Crystal; Functional; Remark; Result
glassy SiLaAlON (27.8 at.% Si, 7.9 at.% La, 5.8 at.% Al, 23.4 at.% O and 35.1 at.% N); r²SCAN+rVV10; "a learned potential made the glass; this method failed its lab check; its conductivities tend to be low"; k_AF (T = 600 K) 1.17 W/(m·K)
glassy germanium zinc aluminum oxide (Ge0.5Zn0.4Al0.1O1.55); r²SCAN+rVV10; "a learned potential made the glass; this method failed its lab check; its conductivities tend to be low"; "k_AF (T = 100 K) 0.426 W/(m·K); k_AF (T = 150 K) 0.556 W/(m·K); k_AF (T = 200 K) 0.640 W/(m·K); k_AF (T = 250 K) 0.698 W/(m·K); k_AF (T = 400 K) 0.792 W/(m·K); k_AF (T = 500 K) 0.822 W/(m·K)"
glassy zinc germanium tungsten indium oxide (Zn0.44Ge0.3W0.2In0.06O1.73); r²SCAN+rVV10; "a learned potential made the glass; this method failed its lab check; its conductivities tend to be low"; "k_AF (T = 100 K) 0.358 W/(m·K); k_AF (T = 150 K) 0.451 W/(m·K); k_AF (T = 200 K) 0.510 W/(m·K); k_AF (T = 250 K) 0.550 W/(m·K); k_AF (T = 400 K) 0.617 W/(m·K); k_AF (T = 500 K) 0.640 W/(m·K)"
glassy Zr-Te-O (cation ratio Zr:Te = 35:65); r²SCAN+rVV10; "a learned potential made the glass; this method failed its lab check; its conductivities tend to be low"; k_AF (T = 600 K) 0.673 W/(m·K)